CsRe(H₃PO₄)(HPO₄)₂ in P-1
functional: DFT (r2SCAN)
H a-axis RMS displacement at 298 K: 0.185 Å
b-axis RMS displacement of H at 298 K: 0.197 Å
298 K rms displacement ⟨u_c²⟩^(1/2) of hydrogen atoms: 0.172 Å
P a-axis RMS displacement at 298 K: 0.121 Å
b-axis RMS displacement of P at 298 K: 0.131 Å
298 K rms displacement ⟨u_c²⟩^(1/2) of phosphorus atoms: 0.113 Å

Sc₈As₃PSe₄ in R-3m
functional: DFT (r2SCAN)
plasma frequency ωp: 4.18 eV
vF,rms: 5.66 ×10⁵ m/s
resistivity–mean free path product (ρλ): 16.7 ×10⁻¹⁶ Ω m²
ωp,min: 3.61 eV
largest intraband plasma frequency: 4.43 eV
ρ0λ along the best axis: 14.9 ×10⁻¹⁶ Ω m²

VW₁₂Mo₁₁O₄₈ in Cmmm
functional: r2SCAN+U
maximum magnetic moment on an individual atom: 1.75 μB
spontaneous magnetization: 0.65 T
energy change from FM to the most stable non-FM ordering: 2 meV per magnetic atom

LuCmTe₃ in Cmcm
functional: r2SCAN+rVV10
electron effective mass mn* (density of states): 0.67 m0
conduction band effective density of states Nc at 300 K: 1.4e+19 cm⁻³
gap to the next-higher conduction band in the same spin channel: 0.22 eV
effective mass of holes: 0.44 m0
hole DOS effective mass: 0.55 m0
valence-band effective DOS at 300 K: 1e+19 cm⁻³